## Sn$_2$La$_5$ [C2/c]
r²SCAN results
density of states at the Fermi level with spin-orbit coupling: 1.00 per eV per atom